First-principles data

DFT-r2SCAN predicts that the (100) facet of magnesium aluminum fluoride (Mg2AlF7) (P-1) has a specific surface energy of 0.7 J/m².
DFT-HSE06 gives potassium copper fluoride (K3CuF7) (P4/mbm) a calculated minimum direct band gap of 0.65 eV.
r²SCAN+rVV10 predicts that amorphous hafnium tantalum lutetium oxide (Ta/(Hf+Ta+Lu) = 0.3, Lu/(Hf+Ta+Lu) = 0.27) (remark: a learned potential made the glass; this method failed its lab check; its conductivities tend to be low) has a harmonic (Allen-Feldman) thermal conductivity at 100 K of 0.383 W/m-K, a harmonic (Allen-Feldman) thermal conductivity at 150 K of 0.520 W/m-K, a harmonic (Allen-Feldman) thermal conductivity at 200 K of 0.624 W/m-K, a harmonic (Allen-Feldman) thermal conductivity at 250 K of 0.701 W/m-K, a harmonic (Allen-Feldman) thermal conductivity at 400 K of 0.827 W/m-K and a harmonic (Allen-Feldman) thermal conductivity at 500 K of 0.867 W/m-K.
DFT-r2SCAN gives zinc beryllium selenide (Zn3BeSe4) (R3m) a phonon thermal conductivity κ_ph in the direction where it is highest, from the Boltzmann equation with r2SCAN at room temperature of 16.24 W/m-K and a r2SCAN isotope effect P = (κ_pure − κ_nat)/κ_nat on the lattice thermal conductivity at room temperature of 5.0 %.
DFT-r2SCAN predicts that Sb2Si2Tm5 (Cmce) has a principal EFG component V_zz at the Si site of 2.42 ×10²¹ V/m², an electric field gradient asymmetry η at the silicon nucleus of 0.22, a principal EFG component V_zz at the Sb site of -2.96 ×10²¹ V/m², an electric field gradient asymmetry η at the antimony nucleus of 0.74, a magnitude of e²qQ/h at the Sb site of 38.9 MHz and a highest Sb NQR frequency of 10.7 MHz.
DFT-r2SCAN predicts that Sc2Cu7 intermetallic (R-3m) has a wavelength at the reflectance minimum of 480 nm and a reflectivity at the bottom of the spectral dip of 45 %.
DFT-r2SCAN predicts that the (101) facet of löllingite (iron diarsenide) (no spin) has a specific surface energy of 1.4 J/m².
r²SCAN+rVV10 predicts that thallium lead indium chloride (TlPb2InCl8) (P2/m) has an electron effective mass of 0.86 m₀.
PBEsol+D3(BJ) predicts that cesium cadmium antimonide (CsCdSb) (P6_3/mmc) has a lowest Γ-point phonon frequency excluding acoustic modes (imaginary reported as negative) of 30.58 cm⁻¹.
r²SCAN+rVV10 gives PtSnSb2 (Immm) a K_0 of 91 GPa.
r²SCAN+U+rVV10 predicts that Cl4NV (P-1) has an average Bader volume per V atom of 8.1 Å3, an average Bader volume per N atom of 14.2 Å3 and an average Bader volume per Cl atom of 27.8 Å3.
DFT-r2SCAN predicts that Pt2PdIn intermetallic (P4/mmm) has an electron-phonon resistivity at 300 K of 19 μΩ-cm.
DFT-PBEsol predicts that Mg3SeTe2 (I-4m2) has an ε(0) of 8.
r²SCAN+U predicts that MnTi(PO4)2 (R3) has an O 2p electron count per atom (filled states) of 5.0 and an occupied O 2p band center relative to the valence band maximum of -4.78 eV.
DFT-r2SCAN gives B6In4O15 (R3) a first-order pressure coefficient of the electronic gap of 77.5 meV/GPa, a calculated band gap volume deformation potential of -4.84 eV and an inverse volume compressibility of 62.4 GPa.
DFT-r2SCAN gives Sr2Au17 intermetallic (R-3m) a DOS at the Fermi level (SOC included) of 0.22 per eV per atom.
r²SCAN+rVV10 with HSE06 band edges gives the Ir(111)–ML BiOI interface (remark: this method failed a lab check: a barrier's change between two contacts, against spectra) an n-type Schottky barrier height of -0.277 eV and a p-type Schottky barrier height of 2.33 eV.
DFT-r2SCAN gives calcium silver ruthenium fluoride (CaAgRuF6) (P4_2nm) an energy above hull (E_hull) of 70 meV atom⁻¹, a cohesive energy of 4.30 eV atom⁻¹ and a calculated density of 4.44 g/cm³.
PET-OMat-S+D3(BJ) (machine-learned potential) predicts that monoclinic silver(I) carbonate has a lowest Γ-point phonon frequency excluding acoustic modes (imaginary reported as negative) of 19.45 cm⁻¹.
r²SCAN with HSE06 band edges gives Sb on Sn's site in Bi12SnO20 (I23) (in the growth that favours it most) a formation energy with the Fermi level at midgap of -0.60 eV.
DFT-r2SCAN predicts that strontium gallium germanide (Sr3Ga2Ge3) (Cmcm) has an absorption cross section per particle volume (C_abs/V) for a small sphere immersed in water, 400 to 700 nm of 10 μm²/μm³ and an absorption cross section per particle volume (C_abs/V) for a small sphere immersed in water, 700 to 1350 nm of 5.0 μm²/μm³.
DFT-r2SCAN gives a random solid solution of Ca$_{0.369}$Ba$_{0.631}$O (Fm$\bar{3}$m, cubic) an alloy mixing energy E_mix of 90.0 meV atom⁻¹, a symmetric Margules parameter W of 0.773 eV per shared site, a calculated density of 5.24 g/cm³ and a volume expansion relative to Vegard's rule of 1.8 %.
r²SCAN with HSE06 band edges gives Li on Mg's site in MgZnO2 (P3m1) (remark: further charges may be stable) an emission bandwidth at room temperature for electron capture by a center of charge 0 of 0.54 eV.
r²SCAN+U shifted to the HSE06 gap gives lithium cobalt fluoride (Li5CoF8) (Cmmm) a RI at 589 nm (along a) of 1.47, a refractive index for 589 nm light polarised parallel to the b-axis of 1.47 and an index of refraction for c-polarized light (589 nm) of 1.49.
DFT-r2SCAN gives PbAl2O4 (Ama2) a K_0 of 74 GPa.
DFT-PBEsol predicts that rubidium aluminum sulfide (RbAlS2) (Ama2) has a volume of 31 A^3/atom.
DFT-r2SCAN gives VNiPd6 intermetallic (P4/mmm) a partial DOS of V 3d states at E_F per eV and V atom of 1.00, a partial DOS of Ni 3d states at E_F per eV and Ni atom of 1.32 and a partial DOS of Pd 4d states at E_F per eV and Pd atom of 0.73.
r²SCAN shifted to the HSE06 gap gives barium neodymium palladium oxide (BaNd2PdO5) (P4/mbm) (remark: 4f levels left out) a photon energy hν at the 1 per micron onset of direct absorption of 4.17 eV, a calculated blueshift of the absorption onset from the bandgap of 0.07 eV, a photon energy hν at the 10 per micron onset of direct absorption of 4.34 eV, an absorption coefficient at 589 nm from direct transitions of 0.00 per μm and a limiting efficiency of a 0.5-micrometre-thick solar cell based on the direct absorption spectrum of 0.0 %.
DFT-r2SCAN gives calcium palladium aluminum germanide (Ca3PdAl3Ge2) (P-62m) an imaginary part of the dielectric constant due to interband transitions at 0.5 eV of 8.4, an imaginary part of the dielectric constant due to interband transitions at 0.75 eV of 9.2, an imaginary part of the dielectric constant due to interband transitions at 1 eV of 17, an imaginary part of the dielectric constant due to interband transitions at 1.25 eV of 32, an imaginary part of the dielectric constant due to interband transitions at 1.5 eV of 25 and an imaginary part of the dielectric constant due to interband transitions at 2 eV of 20.
DFT-r2SCAN gives bismuth indium sulfide (Bi2In4S9) (P-3c1) an elastic shear modulus of 24.9 GPa, a Young's modulus E of 67.3 GPa, a Poisson's ratio ν of 0.35, a calculated density of 5.37 g/cm³, an inverse volume compressibility of 75.7 GPa and a universal elastic anisotropy (A_U) of 0.06.
DFT-r2SCAN predicts that AgGa8Al5 intermetallic (I-4) has a calculated density of 5.19 g/cm³.
r²SCAN+U gives Cs2FeO4 (Pnma) an onset of opposite-spin states below the top of the valence band of 0.56 eV and an onset of opposite-spin states above the bottom of the conduction band of 0.22 eV.